| formula | symmetry | method | result |
|---|---|---|---|
| EuCuSF | P4/nmm | r2SCAN meta-GGA | unit cell volume (Z = 2) 130.0 Å³ |
| Cs2Cl | P4/mmm | vdW-DF3-opt2 | unit cell volume 537.8 Å³; number of formula units Z 3 |
| hetaerolite (ZnMn2O4) | - | HSE06 hybrid DFT | unit cell volume (Z = 4) 302.7 Å³; volume per atom 10.81 Å³ |
| Ca2RuO4 | Cmce | r2SCAN meta-GGA | unit cell volume (Z = 4) 347.8 Å³ |
| NbZrTiN3 | P3m1 | PET-OMat-S (machine-learned potential) | unit cell volume 65.46 Å³; number of formula units Z 1 |
| LiMg2InTe4 | Pmn21 | r²SCAN+rVV10 | unit cell volume (Z = 2) 530.9 Å³; volume per atom 33.18 Å³ |
| monoclinic NbTe2 | C2/m | r2SCAN meta-GGA | unit cell volume (18 atoms) 498.1 Å³ |
| CuAlSiSe4 | I-4 | PET-OMat-S (machine-learned potential) | unit cell volume 325.7 Å³; number of atoms in the cell 14 |
| NbW3 | P4/mmm | SevenNet-0 (machine-learned potential) | unit cell volume 66.32 Å³; number of atoms in the cell 4; volume per atom 16.58 Å³ |
| RaMnBiSb | I4/mmm | r2SCAN meta-GGA | unit cell volume (16 atoms) 541.6 Å³; volume per atom 33.85 Å³ |
| MnCo2Mg3 | P4/mmm | HSE06 hybrid DFT | unit cell volume 101.5 Å³; number of atoms in the cell 6 |
| Ag3Sn2Ge3P6 | I-43m | r2SCAN meta-GGA | unit cell volume (56 atoms) 1172 Å³ |
| In4Co | Ibam | DFT (PBEsol) | unit cell volume 432.6 Å³; number of formula units Z 4 |
| In2GaBi3 | Cm | optB88-vdW | unit cell volume 364.5 Å³; number of formula units Z 2 |
| HgZnSSe | P3m1 | PET-MAD-S 1.6 (machine-learned potential) | unit cell volume 97.25 Å³; number of atoms in the cell 4; volume per atom 24.31 Å³ |
| K3PtAu2 | Cmcm | r²SCAN+rVV10 | unit cell volume (Z = 4) 777.6 Å³ |